Calculated properties

[RPBE] (110) Ti5Te4 surface (#87): RPBE adsorption energy of H = -0.47 eV